Simulation summary

formula	space group	method	remark	result
rhombohedral PbCaSSe	R3m	PET-OMAD-S (machine-learned potential)	without LO-TO splitting	highest-frequency Γ mode without LO–TO splitting 210 1/cm
tetragonal WOI3	P42/mnm	r2SCAN+U+rVV10	-	averaged W self-IFC 312 N/m; averaged O self-IFC 209 N/m; averaged I self-IFC 79 N/m